Calculated properties

| Formula | Symmetry | System | Theory | Result |
|---|---|---|---|---|
| K2 Ni3 S4 | Fddd, No. 70 | evaluated at temperature T = 300 K | DFT (r2SCAN) | κ-weighted median phonon group velocity for transport along the most conductive direction 1.8 km s⁻¹; median lifetime of heat-carrying phonons along the direction of highest thermal conductivity 4.0 ps |
| Zr9V4S | Cmcm | - | DFT (r2SCAN) | N(E$_{F}$) 1.02 per eV per atom |
| Ba1 F2 O5 Te1 W1 | P2$_{1}$/c, No. 14 | oxygen on the fluorine site, 4e Wyckoff site, (x, y, z) = (0.42, 0.03, 0.6) | hybrid DFT (HSE06) | (+/-) charge transition level above the VBM 1.36 eV; (+/-) charge transition level below the CBM 3.17 eV |
| Ba1 Cd1 F1 Sb1 | P4/nmm, No. 129 | - | r²SCAN+rVV10 | crystal density 6.36 g/cm³; energy above the lowest-energy combination of other phases -37 meV/atom; atomisation energy per atom 3.86 eV/atom |
| ordered Sn$_{0.5}$Si$_{0.5}$O$_{2}$ | Cmmm, No. 65 | - | PET-OMAD-S (machine-learned potential) | bulk elastic modulus 238 GPa |
| Ag4 Ba3 Ca2 | C2/m, No. 12 | - | DFT (r2SCAN) | volume 35.6 Å³ per atom |
| ZrGaAl | P-6m2 | - | DFT (r2SCAN) | interband ε$_{2}$ averaged over 800–2500 nm 32 |
| Au1 Ba2 Pd1 Sb2 | P-6m2, No. 187 | - | r²SCAN+rVV10 | modulus of elasticity in shear 27.3 GPa; Young's modulus 70.6 GPa; Poisson's ratio 0.29; crystal density 7.52 g/cm³; B 53.4 GPa; universal elastic anisotropy (A$_{U}$) 0.28 |